PET-OMAD-S (machine-learned potential) gives Sn3WN6 (space group Cmc21, #36) a minimum optical phonon frequency ω_min at the Γ point (imaginary modes negative) of 55.71 cm⁻¹.
SevenNet-0 (machine-learned potential) gives Y4Ru4Ga (space group C2/m, #12) a minimum optical phonon frequency ω_min at the Γ point (imaginary modes negative) of 66.27 cm⁻¹.